DFT results

According to RPBE, the (100) surface plane of orthorhombic CaPdAl [Pbcm] has a RPBE adsorption energy of O of -1.16 eV.
According to RPBE, the (0001) surface of Bi2NiPd4Te4 [P3m1] has a RPBE adsorption energy of O of 1.66 eV, a *OH adsorption energy ΔE from RPBE of 1.02 eV and a RPBE adsorption energy of O relative to that of OH of 0.64 eV.